{"formula": "tetragonal MoCrIr₆", "sg": "P4/mmm", "xc": "GGA-PBEsol", "conventional cell volume (Z = 1) [Å³]": 111.4, "volume per atom [Å³]": 13.92}
{"formula": "hexagonal HfCo₃Si₂", "sg": "P6/mmm", "xc": "r²SCAN", "conventional cell volume (6 atoms) [Å³]": 74.46}
{"formula": "tetragonal In₂SbAs", "sg": "P4/mmm", "xc": "GGA-PBEsol", "conventional cell volume (4 atoms) [Å³]": 100.5, "volume per atom [Å³]": 25.12}
{"formula": "L12 NbRu₃", "sg": "Pm3̄m", "xc": "GGA-PBEsol", "conventional cell volume (Z = 1) [Å³]": 57.09, "volume per atom [Å³]": 14.27}
{"formula": "hexagonal magnesium telluride", "sg": "P6₄22", "xc": "PET-OMat-S+D3(BJ) (machine-learned potential)", "conventional cell volume (Z = 3) [Å³]": 173.7, "volume per atom [Å³]": 28.95}
{"formula": "cubic strontium indium oxide", "sg": "Fd3̄m", "xc": "r2SCANh", "conventional cell volume [Å³]": 841.6, "number of atoms in the cell": 56, "volume per atom [Å³]": 15.03}
{"formula": "orthorhombic YWO₄", "sg": "Cmmm", "xc": "r2SCAN-L", "conventional cell volume (12 atoms) [Å³]": 156.8}
{"formula": "TlAl3Se5", "sg": "R3m", "xc": "HSEsol", "conventional cell volume (hexagonal axes) [Å³]": 694.2, "number of atoms in the cell": 27}
{"formula": "rhombohedral scandium sesquitelluride", "sg": "R3̄c", "xc": "r2SCAN+rVV10", "conventional cell volume (hexagonal axes, 30 atoms) [Å³]": 901.8}
{"formula": "tetragonal NaCaCo₂N₂", "sg": "P4₂/nnm", "xc": "r²SCAN", "conventional cell volume (12 atoms) [Å³]": 173.9, "volume per atom [Å³]": 14.49}
{"formula": "tetragonal Ni₆SbS₂", "sg": "I4mm", "xc": "MACE-MPA-0 (machine-learned potential)", "conventional cell volume (Z = 2) [Å³]": 240.9, "volume per atom [Å³]": 13.38}
{"formula": "CaScBi", "sg": "I4/mmm", "xc": "revTPSS", "conventional cell volume (Z = 4) [Å³]": 343.1}